DFT results

BaGa2I8 in C2/m by r2SCAN+rVV10 shifted to the HSE06 gap → threshold energy for direct absorption of 1 per micrometer 3.09 eV, calculated absorption threshold measured from the band-gap energy 0.17 eV, threshold energy for direct absorption of 10 per micrometer 3.61 eV, linear absorption coefficient (direct transitions, 589 nm) 0.00 per μm, ideal solar conversion efficiency of a 0.5 micron thick PV cell without phonon-assisted absorption 3.7 %
Mn2FeZnC in P4/mmm by r2SCAN → d ln M/d ln V 0.89, bulk modulus of elasticity 133 GPa
Ti2W7 in P-3m1 by MACE-MPA-0 (machine-learned potential) (remark: without LO-TO splitting) → top zone-centre optical mode 288 cm-1
amorphous Ge36Sb26Se38 by r2SCAN+rVV10 (remark: a learned potential made the glass; this method failed its lab check; its conductivities tend to be low) → κ at 300 K in the Allen-Feldman model 0.172 W/mK, thermal diffusivity D at T = 300 K 0.122 mm²/s